Computed values

formula & space group & method & remark & magnetic moment [μB/formula unit] \\
\hline
Fe3PtNi2 & Pmma & HISS & another spin order may be lower & 11.35 \\
Co₆ReTa₆ & R3̄m & r2SCAN & - & 0.00 \\
O₆Ti₂W & C2/m & r2SCAN+U & - & 2.00 \\
WFe4NiAl4 & P4/nmm & PBEsol & - & 0.00 \\
Ag₂F₄Pd & P4/mmm & r2SCAN+rVV10 & - & 0.00 \\
Mn₃N₃Ti & Cmc2₁ & r2SCAN & - & 0.00 \\
GeInMn₂ & P4/mmm & HSE06 & doubtful: it relaxed to a cell whose proportions differ from the given one's by over 8%; another spin order may be lower & 8.65 \\
PSbThY & R3m & r2SCAN & - & 0.00 \\
PbTe & Pm-3m & r2SCAN+rVV10 & - & 0.00 \\
FeHfTa₂ & P4/mmm & WC & another spin order may be lower & 0.53 \\
Hg₂SbSr & Cmcm & r2SCAN & - & 0.00 \\
In₅Mg₃Ru₂ & I4₁32 & r2SCAN & - & 0.00 \\
Mn3CrO6 & P1 & r2SCAN+U & the magnetic order is undecided & 0.00 \\
Fe5Pt2Ni4Ag & Pmm2 & TPSS & another spin order may be lower & 16.86 \\
Cu₂MnO₈V₃ & P31c & PBE+U & another spin order may be lower & 7.99 \\
GaNiO₃ & P1̄ & r2SCAN+U & - & 0.00 \\
GdNSc₂Zn & P4/mmm & PBEsol+U+D3(BJ) & another spin order may be lower & 7.52 \\
tetragonal lead tungstate & - & HSE06+D3 & - & 0.00 \\
CCr₃V₃ & Fd3̄m & r2SCAN & - & 0.00 \\
Bi₂EuMg₅Sb₂ & P3̄m1 & r2SCAN & - & 7.0 \\
C₁₄H₁₂CoN₂O₁₀ & P1̄ & SCAN & doubtful: the run may have ended in a false, metastable or unconverged electronic or spin state & 1.00 \\
CdMg₃S₄ & P4̄3m & r2SCANh & - & 0.00 \\
O₆TiV₃ & R3 & r2SCAN+U & - & 0.00 \\
F₆PtRu & R3̄ & r2SCAN+rVV10 & - & 0.00 \\